Computed values

According to r²SCAN+rVV10, K₆MnSe₄ (P6₃mc) has a shear modulus G of 10.7 GPa, a Young's modulus (Y) of 27.6 GPa, a Poisson's coefficient ν of 0.29, a density ρ of 2.84 g/cm^3, a hydrostatic bulk modulus of 22.0 GPa and an elastic anisotropy (universal index) of 0.22.
At the DFT-r2SCAN level, the (110) facet of Ba₄Ag₃Si₂₀ (P4̄3n) shows an electron work function of 3.82 eV.
At the r²SCAN+rVV10 level, Cs₃SmEr₂S₆ (C2/m) (remark: 4f levels left out) shows an energy above the ground-state hull of 5 meV atom⁻¹ and a density ρ of 5.21 g/cm^3.
According to DFT-PBEsol, a neutral V_B center in Pt₅B₂ (P1̄) (28-atom cell) has an electronic density of states near the Fermi level (within about 0.4 eV) of 0.413 states/eV per atom.
According to DFT-r2SCAN, AgScSe₂ (P3̄m1) has an rms vibrational amplitude of silver in the c direction at 298 K of 0.125 Å, a root-mean-square displacement of silver perpendicular to the c axis at 298 K of 0.188 Å, an rms vibrational amplitude of scandium in the c direction at 298 K of 0.103 Å, a root-mean-square displacement of scandium perpendicular to the c axis at 298 K of 0.098 Å, an rms vibrational amplitude of selenium in the c direction at 298 K of 0.101 Å and a root-mean-square displacement of selenium perpendicular to the c axis at 298 K of 0.094 Å.
At the DFT-r2SCAN level, Ba2AgGeSi2 (Fmmm) shows an electron occupation of the 4p subshell per germanium atom of 3.5, a mean energy of the filled germanium 4p states measured from the Fermi level of -2.69 eV, an electron occupation of the 3p subshell per silicon atom of 3.4 and a mean energy of the filled silicon 3p states measured from the Fermi level of -2.72 eV.
At the DFT-r2SCAN level, the 193Ir nuclear gamma resonance (NGR) spectrum of CaIr₃B₂ (P6/mmm) shows an Ir isomer shift relative to Ir metal of -0.17 mm/s.
At the DFT-r2SCAN level, Rh₅Al₂As (Pbam) shows an unscreened Drude plasma energy of 2.60 eV, a lowest bare plasma energy over all polarisations of 2.30 eV, a lowest plasmon frequency of 20.98 eV, a solar absorptivity of the opaque material of 42 %, a visible light transmittance of a 10 nm film of 16 % and a width of the photon-energy range with hyperbolic dispersion of 0.00 eV.
At the LAK level, MgAgIn (F-43m) shows a formation energy of -0.01 eV atom⁻¹.
According to r²SCAN+rVV10, Rb₂GdScS₄ (P3̄m1) has an energy above the ground-state hull of 18 meV atom⁻¹, a cohesive energy per atom of 4.87 eV atom⁻¹ and a density ρ of 4.04 g/cm^3.
At the DFT-r2SCAN level, BaAu₂Ga₅ (C2/m) shows a real part of the dielectric constant at a wavelength of 633 nm of -8.5 and an imaginary part of the dielectric function at 633 nm of 29.
According to DFT-r2SCAN, Zr₆PdC₄ (Cmcm) has a R at λ = 450 nm of 42 %, a R at λ = 550 nm of 41 %, a R at λ = 633 nm of 44 % and a R at λ = 650 nm of 44 %.
At the DFT-r2SCAN level, La₅Ge₂Si (I4/mcm) shows an atomic volume of 28.8 Å³/atom.
At the r²SCAN + spin-orbit coupling level, hole carriers in La₂Pt₂O₇ (Fd3̄m) (remark: The undoped crystal's own electrons and holes change the coefficient by 10 μV/K or more up to 10¹⁹ per cm³ at 900 K, and the second set's often at heavier doping and lower temperature too. Those values, of which some even have their sign reversed, hang on the gap, and on giving electrons and holes the same relaxation time. r2SCAN usually makes a gap too narrow. HSE06 gives these bands a gap of 2.43 eV; The holes are so heavy that they may hop rather than move in bands, which the calculation assumes) shows a max. power factor/τ (T = 300 K) of 8.6 ×10¹⁰ W/(m K² s), a max. power factor/τ (T = 600 K) of 13 ×10¹⁰ W/(m K² s) and a max. power factor/τ (T = 900 K) of 16 ×10¹⁰ W/(m K² s).
At the r²SCAN+rVV10 level, the (112̄0) facet of Ba₅Sb₃ (P6₃/mcm) shows an E_surf of 0.63 J/m2.
At the r²SCAN+rVV10 level, Ba₂Sc₂Ge₂O (I4/mmm) shows an electronic density of states at the Fermi level N(EF) of 0.011 per eV per atom.